First-principles data

Q: What does LDA give for MgZn4S5 (I-4m2)?
A: The conventional cell volume is 385.9 Å³, the number of formula units Z is 2 and the volume per atom is 19.29 Å³.

Task: estimate the HSE03 result for Mn<sub>2</sub>PdGe (P4/mmm).
Answer: conventional cell volume 62.97 Å³ and number of formula units Z 1

Task: estimate the HISS result for Cs4K2Rb2Se3S (Fmm2).
Answer: conventional cell volume 2127 Å³ and number of formula units Z 4

Q: What does r²SCAN give for DyNi4Si (Cmmm)?
A: The conventional cell volume (12 atoms) is 158.6 Å³.